Computed values

When TlSbSiO₆ (P3̄1c) is calculated with DFT (r2SCAN), the unit cell volume is 203.9 Å³ and the number of formula units Z is 2.
We ran EAM (force field) on Fe₆PtNi intermetallic (P6̄m2) and found that its unit cell volume is 92.97 Å³, its number of formula units Z is 1 and its volume per atom is 11.62 Å³.
When CsMnC₃N₃ (Fm3̄m) is calculated with DFT (PBEsol), the unit cell volume (Z = 8) is 988.9 Å³.
We ran DFT (PBEsol) on zinc chromium oxide (ZnCrO₃) (R3̄) and found that its unit cell volume (hexagonal axes) is 291.7 Å³ and its number of formula units Z is 6.
We ran SOGGA on Nb₄Li₃ intermetallic (P6/mmm) and found that its unit cell volume (Z = 1) is 110.8 Å³.
We ran B3LYP on strontium copper magnesium oxide (Sr₁₅Cu₃₂MgO₃₂) (C2) and found that its unit cell volume is 2480 Å³ and its number of atoms in the cell is 160.
We ran MACE-MPA-0 (machine-learned potential) on Zr2MoCu (P4/mmm) and found that its unit cell volume is 72.73 Å³, its number of formula units Z is 1 and its volume per atom is 18.18 Å³.
When NbPtGa intermetallic (F4̄3m) is calculated with r2SCAN-L, the unit cell volume is 221.4 Å³ and the number of formula units Z is 4.
When potassium copper zinc telluride (KCuZnTe₂) (I4̄m2) is calculated with r2SCAN+rVV10, the unit cell volume is 265.3 Å³, the number of atoms in the cell is 10 and the volume per atom is 26.53 Å³.
We ran MACE-MPA-0 (machine-learned potential) on calcium cobalt silicide (CaCo₂Si₂) (I4/mmm) and found that its unit cell volume (10 atoms) is 150.8 Å³.
We ran DFT (PBEsol) on NaCsGeF₆ (F4̄3m) and found that its unit cell volume is 613.2 Å³, its number of formula units Z is 4 and its volume per atom is 17.03 Å³.
We ran DFT (PBE) on platinum silicide (PtSi) (Fm3̄m) and found that its unit cell volume is 129.0 Å³ and its number of atoms in the cell is 8.